Simulation summary

IrPt2Zn8 (space group Immm)
functional: r2SCAN meta-GGA
product of resistivity and electron mean free path along the least favourable axis: 23.4 ×10⁻¹⁶ Ω m²

tungsten germanide WGe₂ (space group I4/mmm, #139)
functional: PBEsol with spin–orbit coupling
ωp: 3.4 eV
rms Fermi velocity √⟨v_F²⟩: 0.42 ×10⁶ m/s
total DOS at the Fermi level (both spins): 0.36 per eV per atom
electron-phonon coupling strength: 0.40
transport EPC parameter: 0.40
median phonon energy weighted by α_tr²F(ω)/ω: 16 meV

lanthanum bismuth telluride La₄Bi₃Te (space group I4/mmm, #139), Pb replacing Bi (site 2 of 2), 6.67% Pb
functional: r²SCAN+SOC
near-Fermi-level density of states (DOS, window half-width ≈ 0.4 eV): 0.331 states/eV per atom

titanium niobium oxide Ti₃NbO₈ (space group P2/m, #10)
functional: r²SCAN+U
minimum Ti–O interatomic distance: 1.94 Å
minimum Nb–O interatomic distance: 2.00 Å

Y-Hf-Rh compound YHf₄Rh₅ (space group P4/mmm, #123)
functional: r2SCAN meta-GGA
plasma energy: 4.51 eV
root-mean-square Fermi velocity: 4.64 ×10⁵ m/s
λ × ρ0: 12.0 ×10⁻¹⁶ Ω m²
minimum unscreened plasma frequency: 1.81 eV
maximum Drude plasma frequency: 5.37 eV
resistivity–mean free path product along the best axis: 8.55 ×10⁻¹⁶ Ω m²

Ca₂ZnAsP (space group Cmc2₁, #36), at 300 K
functional: r2SCAN meta-GGA
50% thermal conductivity accumulation frequency: 57 cm^-1
90% thermal conductivity accumulation frequency: 159 cm^-1

CsCl-type PrHg(111) contact on trigonal PtS₂(0001)
functional: r²SCAN+rVV10 with HSE06 band edges
remark: this method failed a lab check: a barrier's change between two metals on one substrate; 4f levels left out
n-type barrier height: 0.63 eV
p-type barrier height: 0.57 eV

cesium vanadium bromide Cs₃V₂Br₉ (space group P6₃/mmc, #194)
functional: r²SCAN+U+rVV10
Js: 0.10 T